Task: estimate the DFT-LDA result for AgRu2 [I4/mcm].
Answer: calculated bandgap 0.00 eV

Q: What does GGA-PBEsol give for Ba2HfO4 [I4/mmm] (15 GPa) (remark: doubtful: two programs disagree under PBEsol)?
A: The c33 is 332.6 GPa, the Voigt-Reuss-Hill Poisson ratio ν_VRH is 0.344 and the polycrystalline longitudinal sound velocity is 5.834 km/s.

Task: estimate the r2SCAN shifted to the HSE06 gap result for RbCdClF2 [P4mm].
Answer: E_onset (direct absorption, α = 1/μm) 5.09 eV, calculated onset–gap separation (E_onset − E_gap) 0.08 eV, E_onset (direct absorption, α = 10/μm) 6.32 eV, direct absorption coefficient at 589 nm 0.00 per μm and ideal solar cell efficiency for a 0.5 μm thick absorber with direct absorption only 0.0 %

Task: estimate the HSE06+SOC result for TaCoSi [Pnma].
Answer: thermopower of the undoped material at 300 K assuming DOS-proportional scattering -2 μV/K, thermopower of the undoped material at 600 K assuming DOS-proportional scattering -15 μV/K and thermopower of the undoped material at 900 K assuming DOS-proportional scattering -24 μV/K

Q: What does r2SCAN+rVV10 with HSE06 band edges give for an O_As center in ordered Mg0.5Hg0.5SnAs2 [I-4] (in the growth regime where the defect forms most readily)?
A: The formation energy at the VBM for charge state +1 is 2.46 eV, the formation energy at the VBM for charge state 0 is 2.91 eV and the formation energy at the VBM for charge state -1 is 3.84 eV.

Q: What does r²SCAN give for LaYZn2Ge2 [P63/mmc]?
A: The Drude plasma frequency is 2.30 eV, the root-mean-square Fermi velocity is 5.11 ×10⁵ m/s, the ρλ is 48.8 ×10⁻¹⁶ Ω m², the smallest intraband plasma frequency is 1.88 eV, the ħω_p (max) is 2.48 eV and the figure of merit ρλ along the optimal transport axis is 42.5 ×10⁻¹⁶ Ω m².

Task: estimate the r²SCAN result for HfTa2Nb2W12Os2 [Cmmm].
Answer: V/N 16.3 A^3/atom

Task: estimate the TM result for the (100) surface of NbNiSi2 [P4/nmm] (5.3 Å film).
Answer: magnetic moment 0.00 μB per atom

Q: What does r2SCAN+rVV10 give for F-43m BeSe(110) on Cmc21 Bi2SiO5(100)?
A: The smallest cross-interface atomic separation is 1.53 angstrom.

Q: What does r²SCAN give for GdTl [P4/mmm]?
A: The bulk elastic modulus is 57 GPa.

Task: estimate the r²SCAN result for LaRh3Sn2 [Imma].
Answer: reflectance at a wavelength of 450 nm 42 %, reflectance at a wavelength of 550 nm 48 %, reflectance at a wavelength of 633 nm 58 % and reflectance at a wavelength of 650 nm 59 %

Q: What does r²SCAN give for Y2Ga9Sn [P4/mmm]?
A: The CIELAB lightness L* is 92, the CIELAB a* is -1, the CIE 1976 b* coordinate is 1 and the C*ab is 1.

Q: What does BEEF-vdW give for CeP2 [P21/c] (remark: doubtful: it includes the strain energy of another functional's geometry)?
A: The enthalpy of formation is -1.01 eV per atom.

As measured, unstrained MnS2 (Pa-3) has an ordered moment of 5 μB (for Mn, 4.2 K).
Q: What does HSE give for manganese disulfide [P63mc] (ε_biax = -3.6% in the (0001) plane, all other strains zero)?
A: The highest spin moment of any atom is 3.261 μ_B.

Task: estimate the r2SCAN with HSE06 band edges result for Hg on Ag's site in Ag2HgSiS4 [Pmn21] (in the growth that favours it most).
Answer: formation energy with the Fermi level at midgap 0.21 eV

Q: What does r²SCAN give for Ba4La2Cu2O9 [P-4n2]?
A: The mean-field ordering temperature is 410 K, the asymptotic Curie temperature is -330 K, the magnon bandwidth is 344 meV and the maximum spin wave speed c_max is 190 km/s.

Task: estimate the r²SCAN result for PtCuZn2 [P4/mmm].
Answer: Pt 5d orbital occupancy per atom 9.4, barycentre of the filled part of the Pt 5d band referenced to the Fermi energy -3.75 eV, Cu 3d orbital occupancy per atom 9.8, barycentre of the filled part of the Cu 3d band referenced to the Fermi energy -3.28 eV, Zn 3d orbital occupancy per atom 10 and barycentre of the filled part of the Zn 3d band referenced to the Fermi energy -7.81 eV

Q: What does DFT-LDA give for YNiCuZn [R3m]?
A: The calculated bandgap is 0.00 eV.

Task: estimate the r²SCAN result for Sr3Au4Si2 [C2/m].
Answer: V/N 25.0 A^3/atom

Task: estimate the r²SCAN result for Ba2WO3F4 [Cc].
Answer: EFG tensor eigenvalue Vzz for W 11.8 ×10²¹ V/m² and EFG asymmetry (W) 0.24

Task: estimate the r²SCAN result for Ti4CrN5 [I4/mmm].
Answer: DOS near EF (about ±0.2 eV) 0.357 states/eV per atom, spin polarization near the Fermi level -11.36 % and highest spin moment of any atom 2.664 μ_B

Q: What does N12 give for KBaSb [P-62m] (remark: without LO-TO splitting)?
A: The highest optical phonon frequency at Γ is 148 cm-1.

Q: What does HSE06+D3(BJ) give for CaThI4Br2 [C2]?
A: The Hill-averaged shear modulus GH is 8.38 GPa, the polycrystalline Young's modulus (Hill) is 21.62 GPa, the highest Γ-point phonon frequency of the simulation cell is 217.1 cm-1, the formation energy referenced to the C2/m phases of CaThI6 and CaThBr6 is 9.774 meV per atom and the Voigt-Reuss-Hill Poisson ratio ν_VRH is 0.289.

Q: What does r2SCAN+rVV10 give for gamma-chlorpropamide (C10H13ClN2O3S)?
A: The m* of holes at 3° from the normal to (001) is 2.4 m0, the effective hole mass along a direction 3° from the a axis is 6.8 m0 and the mh* (∥ b) is 39 m0.

Task: estimate the r2SCAN+rVV10 result for the (001) surface of Ba5P4 [Cmce] (ending in 2 Ba over P).
Answer: depth of empty surface states below the conduction band minimum 0.35 eV and mean in-plane tensile surface stress 0.3 N/m

Task: estimate the HSE result for RhPdCu2ZnAl3 [P4mm].
Answer: calculated bandgap 0.00 eV

Task: estimate the r²SCAN result for Y3Ag2Si3 [Cmcm].
Answer: magnetic moment 0.12 μB per atom

Task: estimate the r2SCAN shifted to the HSE06 gap result for KBeAsO4 [I-4].
Answer: refractive index n (λ → ∞) 1.60, ε∞ 2.55, 589 nm refractive index 1.61, static electronic birefringence 0.007, birefringence (λ = 589 nm) 0.007 and constringence 65

Q: What does r2SCAN+rVV10 give for a neutral Ti-on-Mo antisite (site 2 of 3) in TiMo3Te8 [Pmm2] (24-atom cell, from the pure elements)?
A: The energy of formation is -0.64 eV.

Task: estimate the r2SCAN+rVV10 with HSE06 band edges result for Fm-3m MgS(100) on I-42m Cu2ZnSiTe4(001).
Answer: band offset VBM(MgS) − VBM(Cu2ZnSiTe4) -2.04 eV and band offset CBM(MgS) − CBM(Cu2ZnSiTe4) 0.915 eV

Task: estimate the HSE06+SOC result for CB electrons in cesium hydrogen selenate [P21/c].
Answer: highest power factor normalised by the relaxation time at 300 K 3.0 ×10¹⁰ W/(m K² s), highest power factor normalised by the relaxation time at 600 K 8.1 ×10¹⁰ W/(m K² s) and highest power factor normalised by the relaxation time at 900 K 14 ×10¹⁰ W/(m K² s)

Task: estimate the r²SCAN result for rhombohedral molybdenum disulfide.
Answer: powder SHG coefficient 7.07 pm/V, max. d_SHG (all polarizations parallel) 12.3 pm/V and Miller's delta 0.006 pm/V